Computed values

RaBr₄ in P1̄ by hybrid DFT (HSE06) → calculated band-gap energy 3.03 eV